DFT results

We ran r2SCAN on LiBiS₂ (space group I4₁/amd, tetragonal) and found that its atomic volume is 21.6 Å3/atom.

When LuHfO3F (space group P21) is calculated with HSE06, the calculated smallest valence-to-conduction band separation at the same k-point is 6.27 eV, the ρ is 9.75 g cm⁻³ and the signed distance to the hull of all other phases (positive above) is 62 meV atom⁻¹.